DFT results

Calculations on RbAgZrSeS2 in Cmcm with r2SCAN+rVV10 yield a cell volume of 594.7 Å³ and a number of atoms in the cell of 24.
With PET-OMAD-S (machine-learned potential), we obtain for GaAl2Sb3 in Cc a cell volume (Z = 4) of 694.2 Å³ and a volume per atom of 28.93 Å³.